DFT results

formula  space group  theory  result
KCdPuTe₃  Cmcm, orthorhombic  r²SCAN+rVV10  number of electrons in occupied 3p states per K atom 6.0; occupied K 3p band centre relative to the VBM -14.42 eV; number of electrons in occupied 4d states per Cd atom 10; occupied Cd 4d band centre relative to the VBM -8.98 eV; number of electrons in occupied 6d states per Pu atom 2.2; number of electrons in occupied 5f states per Pu atom 5.4
Mn₂IBr₂F  P3m1, trigonal  r²SCAN+U+rVV10  number of electrons in occupied 3d states per Mn atom 5.2; occupied Mn 3d band centre relative to the VBM -3.85 eV; number of electrons in occupied 5p states per I atom 5.4; occupied I 5p band centre relative to the VBM -2.51 eV; number of electrons in occupied 4p states per Br atom 5.6; occupied Br 4p band centre relative to the VBM -2.96 eV
Au2Sn  Pnma  r²SCAN  number of electrons in occupied 5d states per Au atom 9.7; DOS-weighted average of E − E_F over occupied Au 5d states -4.70 eV; number of electrons in occupied 5s states per Sn atom 1.7; DOS-weighted average of E − E_F over occupied Sn 5s states -6.99 eV; number of electrons in occupied 5p states per Sn atom 2.5; DOS-weighted average of E − E_F over occupied Sn 5p states -3.86 eV
C₂H₃AgN₆O₂  P2₁/c, monoclinic  r²SCAN+rVV10  number of electrons in occupied 2p states per N atom 2.9; occupied N 2p band centre relative to the VBM -5.40 eV; number of electrons in occupied 1s states per H atom 0.7; occupied H 1s band centre relative to the VBM -6.03 eV
Pd₈Cu₃  C2/m, monoclinic  r²SCAN  number of electrons in occupied 4d states per Pd atom 9.3; DOS-weighted average of E − E_F over occupied Pd 4d states -2.61 eV; number of electrons in occupied 3d states per Cu atom 9.8; DOS-weighted average of E − E_F over occupied Cu 3d states -2.00 eV
C₁₁H₈BrN₃O  P-1, triclinic  r²SCAN+rVV10  number of electrons in occupied 2p states per N atom 3.5; occupied N 2p band centre relative to the VBM -4.62 eV; number of electrons in occupied 4p states per Br atom 5.0; occupied Br 4p band centre relative to the VBM -2.61 eV
ScIrIn₂  Cmcm, orthorhombic  r²SCAN  number of electrons in occupied 3d states per Sc atom 1.7; DOS-weighted average of E − E_F over occupied Sc 3d states -2.27 eV; number of electrons in occupied 5d states per Ir atom 8.2; DOS-weighted average of E − E_F over occupied Ir 5d states -2.63 eV; number of electrons in occupied 5s states per In atom 1.1; DOS-weighted average of E − E_F over occupied In 5s states -6.17 eV
VMoNi₂  P4/mmm, tetragonal  r²SCAN  number of electrons in occupied 3d states per V atom 3.9; DOS-weighted average of E − E_F over occupied V 3d states -2.16 eV; number of electrons in occupied 4d states per Mo atom 5.5; DOS-weighted average of E − E_F over occupied Mo 4d states -2.90 eV; number of electrons in occupied 3d states per Ni atom 8.8; DOS-weighted average of E − E_F over occupied Ni 3d states -2.44 eV
BaMgZn₂Ga  Imm2, orthorhombic  r²SCAN  number of electrons in occupied 4p states per Ga atom 3.6; DOS-weighted average of E − E_F over occupied Ga 4p states -1.65 eV
Sc₆C₂SeS₃  C2/m, monoclinic  r²SCAN  number of electrons in occupied 3d states per Sc atom 1.8; number of electrons in occupied 2p states per C atom 3.5; DOS-weighted average of E − E_F over occupied C 2p states -2.48 eV; number of electrons in occupied 4p states per Se atom 4.7; DOS-weighted average of E − E_F over occupied Se 4p states -4.93 eV; number of electrons in occupied 3p states per S atom 4.8
Os₂As₃P  Pm, monoclinic  r²SCAN  number of electrons in occupied 5d states per Os atom 7.1; occupied Os 5d band centre relative to the VBM -2.63 eV; number of electrons in occupied 4s states per As atom 1.6; occupied As 4s band centre relative to the VBM -11.11 eV; number of electrons in occupied 4p states per As atom 3.3; occupied As 4p band centre relative to the VBM -3.73 eV
Li2PbThBr8  P-1  r²SCAN+rVV10  number of electrons in occupied 6s states per Pb atom 2.0; occupied Pb 6s band centre relative to the VBM -6.36 eV; number of electrons in occupied 6p states per Pb atom 1.3; number of electrons in occupied 6d states per Th atom 2.1; number of electrons in occupied 5f states per Th atom 0.6; occupied Th 5f band centre relative to the VBM -1.35 eV